{"compound": "SrSc2Ga4", "space_group": "Immm", "method": "DFT-r2SCAN", "states at the Fermi level per eV per atom of its element (Sr 4d)": 0.37, "states at the Fermi level per eV per atom of its element (Sc 3d)": 0.92, "states at the Fermi level per eV per atom of its element (Ga 4s)": 0.011, "states at the Fermi level per eV per atom of its element (Ga 4p)": 0.35}
{"compound": "monoclinic GaTe", "system": "300 K", "method": "r²SCAN+rVV10", "cubic forces at classical thermal displacements percent of harmonic": 18, "four phonon percent of heat carrying phonons scattering": 8, "tunnelling percent of conductivity": 1}